Calculated properties

r²SCAN gives CsAg (Pm-3m) a conventional cell volume of 87.22 Å³ and a number of formula units Z of 1.